Calculated properties

| compound | space group | case | method | remark | result |
|---|---|---|---|---|---|
| WCr2PtP | P4/mmm | - | PBEsol | - | heat of formation 0.6 eV per atom |
| zircon-type ScVO4 | I41/amd | - | HSE06+BSE | - | EB of the lowest-lying direct exciton 0.548 eV; refractive index at λ = 589 nm from the Bethe–Salpeter equation 2.315 |
| Sc2AuTl | P4/mmm | - | HSE06 | - | theoretical band gap 0.0 eV |
| CrSn2Se4 | Pbam | - | r2SCAN | - | DOS(EF) 0.39 per eV per atom |
| Sc2CuZn | Cmcm | - | r2SCAN | - | distance between the nearest scandium and copper atoms 2.72 Å; distance between the nearest scandium and zinc atoms 2.79 Å |
| Zr2NbAg | P4/mmm | - | r2SCAN | - | incompressibility 113 GPa |
| Au2Ag | Pnma | neutral Au-on-Ag antisite, 24-atom cell | HISS | - | DOS near EF (about ±0.4 eV) 0.206 states/eV per atom |
| Rb3Al2P3 | P2_1/m | - | r2SCAN+rVV10 | - | theoretical direct band gap 1.95 eV |
| ordered Mg0.5Zn0.5O | Pmc2_1 | O vacancy (VO), position 2a, x/a = 0, y/b = 0.16, z/c = 0.62 | r2SCAN with HSE06 band edges | further charges may be stable | ZPL (h⁺ capture at q = 0) 2.22 eV; Franck–Condon shift for hole capture at charge 0 1.07 eV; mean phonon energy Eph for capture of a hole by the 0 charge state 37 meV; lower limit of the Huang-Rhys parameter for hole capture at q = 0 28.6; classical barrier for nonradiative hole capture in charge state 0 0.31 eV; free-to-bound emission peak (radiative hole capture, initial q = 0) 1.15 eV |
| AuHfTiO5 | P-1 | - | r2SCAN+U | - | heat of formation -2.7 eV per atom |
| AgAuF2 | R-3m | - | r2SCAN | - | real part of the dielectric function at 633 nm 6.4; imaginary permittivity ε″ at 633 nm 0.32 |
| Mg4Pd6BiSb | C2/m | - | r2SCAN | - | DOS near EF (about ±0.4 eV) 0.326 states/eV per atom; excess enthalpy over a mechanical mixture of P-3m1 Mg2Pd3Sb and P-3m1 Mg2Pd3Bi -0.634 meV per atom |